Computed values

Calculations on CdAuSc (space group #189) with r2SCAN yield a volume of the conventional unit cell (9 atoms) of 180.7 Å³.
Calculations on VSi<sub>2</sub> (space group #139) with HSE06 yield a volume of the conventional unit cell (Z = 2) of 74.67 Å³ and a volume per atom of 12.44 Å³.
With r2SCAN, we obtain for CrPdPt2 (space group P4/mmm) a volume of the conventional unit cell (Z = 1) of 58.44 Å³.
With PET-OMat-S+D3(BJ) (machine-learned potential), we obtain for ordered In<sub>0.5</sub>Ga<sub>0.5</sub>Te (space group #187) a volume of the conventional unit cell (8 atoms) of 258.5 Å³ and a volume per atom of 32.32 Å³.
With BEEF-vdW, we obtain for bilayer nickelate Ni<sub>2</sub>La<sub>3</sub>O<sub>6</sub> a volume of the conventional unit cell of 312.0 Å³ and a number of formula units Z of 2.
Calculations on CsAgRu2O6 (space group P-31m) with r²SCAN+rVV10 yield a volume of the conventional unit cell of 167.3 Å³, a number of formula units Z of 1 and a volume per atom of 16.73 Å³.
With r2SCAN, we obtain for ordered Hg<sub>0.4</sub>Cd<sub>0.6</sub> (space group #12) (remark: doubtful: it relaxed to a cell whose proportions differ from the given one's by over 8%) a volume of the conventional unit cell of 230.2 Å³ and a number of atoms in the cell of 10.
With PET-OMat-S (machine-learned potential), we obtain for Ta2B (space group P-3m1) a volume of the conventional unit cell (3 atoms) of 43.70 Å³ and a volume per atom of 14.57 Å³.
Calculations on Li<sub>5</sub>NBr<sub>2</sub> (space group #71) with PET-OMAD-S (machine-learned potential) yield a volume of the conventional unit cell of 269.4 Å³ and a number of atoms in the cell of 16.
With HISS, we obtain for AgInSeS (space group I212121) a volume of the conventional unit cell of 417.1 Å³ and a number of formula units Z of 4.
Calculations on Ag<sub>4</sub>CaAs<sub>2</sub> (space group #166) with PBE yield a volume of the conventional unit cell (hexagonal axes) of 425.7 Å³, a number of formula units Z of 3 and a volume per atom of 20.27 Å³.
With HSE06+D3, we obtain for ReW<sub>12</sub>TaS<sub>28</sub> (space group #6) a volume of the conventional unit cell (42 atoms) of 735.8 Å³.
With LDA, we obtain for InAlBN3 (space group P3m1) a volume of the conventional unit cell of 61.60 Å³ and a number of atoms in the cell of 6.
Calculations on FeO (space group #12) with r2SCAN yield a volume of the conventional unit cell (Z = 4) of 88.88 Å³.
Calculations on ScAuS<sub>2</sub> (space group #166) with WC yield a volume of the conventional unit cell (hexagonal axes) of 265.8 Å³, a number of formula units Z of 3 and a volume per atom of 22.15 Å³.
Calculations on Pt<sub>4</sub>LaSi (space group #63) with r2SCAN yield a volume of the conventional unit cell of 423.8 Å³, a number of formula units Z of 4 and a volume per atom of 17.66 Å³.